Fm-3m CaF2(110) on R-3m Bi2Te2Se(0001), fit 2 was studied in r2SCAN+rVV10, where its ideal work of separation (W_sep) equals 0.261 J m⁻², its shortest interfacial contact distance equals 3.27 Å and its interface dipole barrier equals 0.118 eV.
Within HLE16, HfPbGe2O8 in P2/m, #10 is found to have a hole conductivity effective mass (directional harmonic mean) of 2.101 m_0.
Within PET-MAD-S 1.6 (machine-learned potential), SnSiGeO6 in P1, #1 ((010) biaxial strain, ε = +1.6%) is found to have an elastic strain energy of 1.272 meV atom⁻¹ and an average in-plane stress (σ_xx + σ_yy)/2 (tensile > 0) of 0.820 GPa.
perovskite CaZrS3 in Pnma, #62 was studied in r2SCAN shifted to the HSE06 gap, where its n_∞ equals 2.79, its electronic contribution to the dielectric constant equals 7.79, its 589 nm refractive index equals 3.34, its long-wavelength birefringence equals 0.073, its birefringence value (Δn) at λ = 589 nm equals 0.146 and its direct absorption onset at α = 1 μm⁻¹ equals 2.17 eV.
Cs4Co3F10 in P-1 was studied in r2SCAN+U, where its vibrational free energy at 50 K equals 35 meV atom⁻¹, its vibrational free energy at 100 K equals 31 meV atom⁻¹, its vibrational free energy at 200 K equals 11 meV atom⁻¹, its vibrational free energy at 298 K equals -19 meV atom⁻¹, its vibrational free energy at 600 K equals -153 meV atom⁻¹ and its vibrational free energy at 1000 K equals -389 meV atom⁻¹.
The (011) surface of C6Cl6 in P21/c was studied in r2SCAN+rVV10, where its E_surf equals 0.1 J m⁻².
Within PBEsol, Hf3Sn in P6_3/mmc, #194 is found to have a lowest optical-branch frequency at the BZ center (negative for an imaginary mode) of 51.34 cm⁻¹.
KCuTiSeS2 in P21/m was studied in r²SCAN, where its spectral position of the reflectivity minimum equals 420 nm and its dip reflectance equals 21 %.
Within r²SCAN, Rh2CuIn in P4/mmm is found to have an interband contribution to ε_2 at 0.5 eV of 51, an interband contribution to ε_2 at 0.75 eV of 36, an interband contribution to ε_2 at 1 eV of 24, an interband contribution to ε_2 at 1.25 eV of 21, an interband contribution to ε_2 at 1.5 eV of 18 and an interband contribution to ε_2 at 2 eV of 20.
zinc-blende BN (110)/Tm2O3 (110) was studied in r2SCAN+rVV10, where its ideal work of separation (W_sep) equals 1.96 J m⁻², its shortest interfacial contact distance equals 1.48 Å and its interface dipole barrier equals 2.98 eV.
Within r2SCAN with the gap of HSE06, with independent particles, KBa11Ru3OsH24O3F in Pm is found to have a refractive index n of the film at 193 nm of 2.23.
Within r2SCAN+rVV10, CrHfTe4 in P2/m is found to have a ρ_calc of 7.20 g/cm3, an energy relative to the most stable decomposition products of 31 meV atom⁻¹, a cohesive energy of 4.06 eV per atom and a N(E_F) of 0.36 per eV per atom.